At the rev-vdW-DF2 level, Na2ReNCl4 [P4mm] shows a formation energy of -1.14 eV atom⁻¹.

According to r2SCAN meta-GGA, rock-salt FLi (+1.5% uniaxial strain along [001], other dimensions held) has an electron band mass of 0.85 m0.

At the r2SCAN+rVV10, averaged at 300 K level, CuFe2GaTe4 [I-42m] shows a ⟨m_h*⟩ of 1.08 m0.

According to PET-OMat-S (machine-learned potential), cubic NiW [No. 221] has a formation energy of 0.33 eV atom⁻¹.